HfTiNbSn (P4mm) ((001) plane strained biaxially by +0.8%) was studied in r2SCAN meta-GGA, where its out-of-plane strain ε_⊥ for the (001) orientation equals -0.745 %.
Within r2SCAN meta-GGA, β-MoNi₄ ((001) plane strained biaxially by -3%) is found to have an out-of-plane strain ε_⊥ for the (001) orientation of 3.818 %.
CuAgB₂Se₄ (I-4) ((001) plane strained biaxially by +0.5%) was studied in HSE06 hybrid DFT, where its out-of-plane strain ε_⊥ for the (001) orientation equals -0.654 %.
Within r2SCAN meta-GGA, FeCo₃Zn₄ (P4/mmm) ((001) plane strained biaxially by +1.5%) is found to have an out-of-plane strain ε_⊥ for the (001) orientation of -1.963 %.
Nb₅Fe (P4/mmm) ((001) plane strained biaxially by +0.8%) was studied in r2SCAN meta-GGA, where its out-of-plane strain ε_⊥ for the (001) orientation equals -0.819 %.